Calculated properties

According to DFT (r2SCAN), Sr₄Ni₃O₁₀ (#64) has a total magnetic moment of 0.00 μB/formula unit.
According to DFT (r2SCAN), Co₃Sn₅Si (#12) (remark: the magnetic order is undecided) has a total magnetic moment of 1.5 μB/formula unit.
At the DFT (r2SCAN) level, Dy₆ZnTiO₁₂ (#8) (remark: 4f moments left out) shows a total magnetic moment of 0.00 μB/formula unit.
According to hybrid DFT (HSE06), MgTa₂N₄ (#63) has a total magnetic moment of 0.00 μB/formula unit.
According to DFT (r2SCAN), LuAlB₂O₆ (#15) has a total magnetic moment of 0.00 μB/formula unit.
At the DFT (r2SCAN) level, ZrVPt₂Se₈ (#10) (remark: another spin order may be lower) shows a total magnetic moment of 1.13 μB/formula unit.
At the optB86b-vdW level, Ba₂N (#166) shows a total magnetic moment of 0.00 μB/formula unit.
According to DFT (r2SCAN), CeAgAuGa₂ (#129) (remark: another spin order may be lower) has a total magnetic moment of 1.09 μB/formula unit.
At the r2SCAN+rVV10 level, InSe (C2/c) shows a total magnetic moment of 0.00 μB/formula unit.
According to DFT (LDA), CrSCl (#59) has a total magnetic moment of 3.0 μB/formula unit.
According to r2SCAN+rVV10, K₃CrPu₃S₈ (#166) has a total magnetic moment of 17.00 μB/formula unit.
According to DFT (r2SCAN), Ti₄MnPd₃ (#123) (remark: the magnetic order is undecided) has a total magnetic moment of 0.00 μB/formula unit.
At the DFT (r2SCAN) level, CuMg4O5 (C2/m) shows a total magnetic moment of 0.00 μB/formula unit.
According to r2SCAN+rVV10, Ca₂AgBiTe₄ (#65) has a total magnetic moment of 0.00 μB/formula unit.
At the hybrid DFT (HSE06) level, Ca₃Al₂As₄ (#15) shows a total magnetic moment of 0.00 μB/formula unit.
According to DFT (r2SCAN), Sc₃Zr₂Zn (#123) has a total magnetic moment of 0.00 μB/formula unit.